DFT results

Task: estimate the DFT (r2SCAN) result for Co5Si2B (space group I4/mcm).
Answer: plasma frequency 2.73 eV, root mean square (RMS) electron velocity on the Fermi surface 2.48 ×10⁵ m/s, resistivity–mean free path product (ρλ) 18.5 ×10⁻¹⁶ Ω m², plasma frequency along the direction where it is lowest 2.06 eV, ħω_p (max) 3.73 eV and product of resistivity and electron mean free path along the most favourable axis 10.4 ×10⁻¹⁶ Ω m²

Q: What does DFT (r2SCAN) give for LaPd2PtGe (space group I4mm)?
A: The average partial charge on lanthanum by Bader partitioning is 1.66 e, the average partial charge on palladium by Bader partitioning is -0.41 e, the average partial charge on platinum by Bader partitioning is -1.06 e and the average partial charge on germanium by Bader partitioning is 0.21 e.